Calculated properties

hcp zirconium by r²SCAN+rVV10 → work of adhesion to MgO(001) by r2SCAN+rVV10 1.17 J/m², energy of the interface with MgO(001) by r2SCAN+rVV10 2.02 J/m², wetting ratio with MgO(001) by r2SCAN+rVV10 0.30